LaY2Rh3C6 in C2
functional: r2SCAN+D3(BJ)+SOC
remark: doubtful: it includes the strain energy of another functional's geometry
formation energy referenced to the Amm2 phases of YRhC2 and LaRhC2: 17.84 meV atom⁻¹

SrMnGe2S6 in C2/c
functional: r2SCAN+rVV10
formation energy relative to the convex hull: 109 meV atom⁻¹
cohesive energy: 4.08 eV atom⁻¹
ρ: 3.23 g cm⁻³

InAl4SbAs4 in R3m, -1% biaxial strain in the (11-20) plane
functional: PET-OMAD-S (machine-learned potential)
wavenumber of the lowest-lying optical phonon at the Brillouin zone centre (negative if imaginary): 35.04 1/cm

Sr(OH)Br in C2/m
functional: r2SCAN
O NQCC (absolute value): 8.11 MHz
highest-frequency O NQR line: 2.43 MHz
Vzz at the H nucleus: 4.53 ×10²¹ V/m²
EFG asymmetry parameter η at the H site: 0.00
H NQCC (absolute value): 0.313 MHz
highest-frequency H NQR line: 0.235 MHz